Simulation summary

Ag2HgSiS2Te2 (space group Aem2, #39); DFT-r2SCAN; strong-absorption onset (α = 10 μm⁻¹) 1.975 eV; reflectivity at 589 nm 32.53 %; RI at 589 nm 3.510; optical extinction coefficient at a wavelength of 589 nm 0.684; RI at 193 nm 1.820; optical extinction coefficient at a wavelength of 193 nm 1.717
C2H3CuClN (space group P2_1/m, #11); HSE06+D3(BJ); strong-absorption onset (α = 10 μm⁻¹) 4.782 eV; reflectivity at 589 nm 8.629 %; RI at 589 nm 1.832; optical extinction coefficient at a wavelength of 589 nm 0.000; RI at 193 nm 1.588; optical extinction coefficient at a wavelength of 193 nm 0.677
RhAsS (space group P2_13, #198); DFT-PBEsol; strong-absorption onset (α = 10 μm⁻¹) 1.718 eV; reflectivity at 589 nm 54.72 %; RI at 589 nm 5.589; optical extinction coefficient at a wavelength of 589 nm 2.440; RI at 193 nm 1.171; optical extinction coefficient at a wavelength of 193 nm 2.141
In6TeO12 (space group R-3, #148); TASK; strong-absorption onset (α = 10 μm⁻¹) 4.381 eV; reflectivity at 589 nm 9.837 %; RI at 589 nm 1.914; optical extinction coefficient at a wavelength of 589 nm 0.000; RI at 193 nm 1.959; optical extinction coefficient at a wavelength of 193 nm 0.462
MgLa2ZrO6 (space group R-3), +1% biaxial strain in the (0001) plane; DFT-r2SCAN; strong-absorption onset (α = 10 μm⁻¹) 5.133 eV; reflectivity at 589 nm 13.59 %; RI at 589 nm 2.168; optical extinction coefficient at a wavelength of 589 nm 0.000; RI at 193 nm 2.431; optical extinction coefficient at a wavelength of 193 nm 1.028
silver aluminum selenide (AgAlSe2) (space group P-4m2, #115), (001)-plane biaxial strain: +1.5%; DFT-HSE06; strong-absorption onset (α = 10 μm⁻¹) 3.663 eV; reflectivity at 589 nm 18.62 %; RI at 589 nm 2.509; optical extinction coefficient at a wavelength of 589 nm 0.140; RI at 193 nm 2.346; optical extinction coefficient at a wavelength of 193 nm 1.571; vs experimental value: unstrained AgAlSe2 (chalcopyrite, I-42d): refractive index 2.47
Cd5Be3S7Te (space group Cm); DFT-PBEsol; strong-absorption onset (α = 10 μm⁻¹) 2.925 eV; reflectivity at 589 nm 23.99 %; RI at 589 nm 2.915; optical extinction coefficient at a wavelength of 589 nm 0.110; RI at 193 nm 2.326; optical extinction coefficient at a wavelength of 193 nm 2.121
zinc-blende MgSe (space group F-43m), -1.5% biaxial strain in the (001) plane; mBJ; strong-absorption onset (α = 10 μm⁻¹) 5.102 eV; reflectivity at 589 nm 12.16 %; RI at 589 nm 2.071; optical extinction coefficient at a wavelength of 589 nm 0.000; RI at 193 nm 2.979; optical extinction coefficient at a wavelength of 193 nm 1.810; vs experimental value: unstrained MgSe (phase not stated): refractive index 2.42 (at 589 nm)